First-principles data

Hf2TaRu5B2 in P4/mbm | DFT-r2SCAN | formation energy -0.75 eV per atom
MgNb2Rh3Bi3 in Cc | DFT-r2SCAN | formation energy -0.40 eV per atom
Ti5Ru4Zn in P4/mmm, #123 | DFT-r2SCAN | formation energy -0.72 eV per atom
Rb8AuIn11 in R-3c, #167 | r²SCANh | formation energy -0.29 eV per atom
CuZn2P2O8 in P-1 | DFT-HSE06 | formation energy -1.99 eV per atom
MgV4O10 in P-1, #2 | r²SCAN+U | formation energy -2.50 eV per atom
dimorphite (As4S3) in Pnma, #62 | RPBE (remark: it relaxed far from the starting structure) | formation energy -0.15 eV per atom
In2GaAlAs4 in R3m | DFT-r2SCAN | formation energy -0.44 eV per atom
CsLuFeO3 in Cmcm, #63 | r²SCAN+U | formation energy -2.37 eV per atom
inverse perovskite Ba3PbO | DFT-r2SCAN | formation energy -1.61 eV per atom
Ag2CdSnSe3Te in Ama2, #40 | PET-OMat-S (machine-learned potential) | formation energy -0.28 eV per atom
RuCo2Ga3 in P4/mmm, #123 | DFT-r2SCAN | formation energy -0.23 eV per atom